Computed values

Mn2SnZn(110) slab (Cmcm, No. 63) | r²SCAN+rVV10 | electron work function: 4.30 eV